First-principles data

Formula & Symmetry & Case & Functional & Remark & Result \\
\hline
C14H17BrN2 & P21, No. 4 & - & r2SCAN+rVV10 & - & hole effective mass along b 2.4 m₀; a-axis hole mass m_h,a 32 m₀ \\
CsKRuI6 & F-43m, No. 216 & (1+1) SL & r²SCAN & doubtful: it includes the strain energy of another functional's geometry & ΔE_f -1.0 eV per atom \\
Zn3S2Se & P63mc & - & PBEsol & - & static dielectric constant ε_0 9 \\
CdSc3O & Pm-3m, No. 221 & - & r²SCAN & - & calculated E_g 0.0 eV \\
LaZn2AsN & Cmcm, No. 63 & - & r²SCAN & - & electric field gradient V_zz at La 6.03 ×10²¹ V/m²; η of the EFG at La 0.27; size of the La NMR quadrupolar coupling C_Q 30.0 MHz; maximum lanthanum nuclear quadrupole resonance (NQR) frequency 6.39 MHz; electric field gradient V_zz at Zn -6.79 ×10²¹ V/m²; η of the EFG at Zn 0.18 \\
Pd2CuAl3 & P-3m1, No. 164 & - & r²SCAN & - & elastic shear modulus 60.4 GPa; tensile modulus 161 GPa; lateral contraction ratio ν 0.33; ρ_calc 7.17 g/cm³; inverse volume compressibility 161 GPa; universal anisotropy factor A_U 2.1 \\
CsTa3O8 & R-3c, No. 167 & - & HSE06 & - & total magnetic moment per atom 0.0 μ_B/atom \\
Y2NiF8 & C2/m & - & r2SCAN+U & - & valence-band separation E_v1 − E_v2 within the VBM spin channel 0.00 eV \\
TiSnO4 & Cmm2, No. 35 & - & G0W0 from r2SCAN (with r2SCAN's spin-orbit coupling added) & - & calculated smallest direct gap from G0W0 with spin-orbit coupling 3.93 eV; calculated difference between the direct and fundamental band gaps (G0W0+SOC) 0.00 eV \\
SiCl3 & R-3, No. 148 & - & r2SCAN+D3(BJ) & - & ΔE_f -1.4 eV per atom \\
BaPtO2 & Cmcm, No. 63 & - & r²SCAN & - & average QTAIM atomic volume of Ba 25.1 Å³; average QTAIM atomic volume of Pt 20.7 Å³; average QTAIM atomic volume of O 13.6 Å³ \\
monoclinic As2Te3(100)/orthorhombic SrCO3(100) heterointerface & - & - & r2SCAN+rVV10 with HSE06 band edges & - & E_v(As2Te3) - E_v(SrCO3) 2.32 eV; E_c(As2Te3) - E_c(SrCO3) -3.41 eV \\
Ba3ScHf2O9 & P-3m1 & - & r²SCAN & - & elastic shear modulus 89.4 GPa; tensile modulus 224 GPa; lateral contraction ratio ν 0.25; ρ_calc 7.25 g/cm³; inverse volume compressibility 152 GPa; universal anisotropy factor A_U 0.08 \\
Y5CuIn4 & P4/mmm, No. 123 & (110) facet, 7.4 Å thick film & vdW-DF2 & - & WF 3.9 eV \\
Mg2ZnN2 & I4/mmm, No. 139 & N_i & r2SCAN with HSE06 band edges & - & zero-phonon line for hole capture in charge state 0 0.73 eV; Franck-Condon shift d_FC for capture of a hole by a center of charge 0 0.60 eV; mean phonon energy ħω for hole capture at q = 0 64 meV; crossing-point barrier for nonradiative multiphonon hole capture by the center in charge state 0 0.01 eV \\
HgIn2SnAs4 & I-42m, No. 121 & - & r2SCAN+rVV10 & - & total magnetic moment per atom 0.0 μ_B/atom \\
film of D8m W5Si3(110) on cubic C(110) & - & - & r2SCAN+rVV10 & this method failed a lab check: work of separation & ideal work of separation (W_sep) 5.08 J m-2 \\
C2H8Br3CuNO & P-1, No. 2 & - & r2SCAN+rVV10 & - & average on-site IFC (N) 982 N/m; average on-site IFC (H) 246 N/m; average on-site IFC (Cu) 97 N/m; average on-site IFC (C) 835 N/m; average on-site IFC (O) 497 N/m; average on-site IFC (Br) 62 N/m \\
TaNbO5 & C2, No. 5 & F_O (site 1 of 6), 1 out of 30 & v2-sregTM & - & net magnetic moment of the simulation cell (spin only) 1.018 μB; maximum spin magnetic moment on a single atom 0.578 μB \\
K3Cr2P3S12 & P21/c, No. 14 & - & vdW-DF-cx & it relaxed far from the starting structure & spin moment at the Cr site 2.62 μB \\
Mg3PdP2 & P-4m2, No. 115 & (100) facet & r²SCAN & - & surface ionization energy 3.1 eV \\
Ba4PBiO & I4mm, No. 107 & strained +0.75% in shear between [100] and [001] & SevenNet-l3i5+D3(BJ) (machine-learned potential) & - & lowest q = 0 optical phonon frequency ν_opt (minus sign if imaginary) 30.57 1/cm \\
CsTlGeOSe2 & C2/m, No. 12 & - & r2SCAN+rVV10 & - & size of the O NMR quadrupolar coupling C_Q 5.63 MHz; maximum oxygen nuclear quadrupole resonance (NQR) frequency 1.50 MHz \\
ordered Hf0.5Zr0.5O2 & Pc, No. 7 & nearest-neighbor Ga_Hf–W_Hf pair, chemically ordered alloy & HSE06 & a level of Ga_Hf–W_Hf may be missing & net spin magnetic moment m_s at defect charge +2 1 μB; net spin magnetic moment m_s at defect charge +1 0 μB; net spin magnetic moment m_s at defect charge 0 1 μB; net spin magnetic moment m_s at defect charge -1 2 μB; net spin magnetic moment m_s at defect charge -2 3 μB \\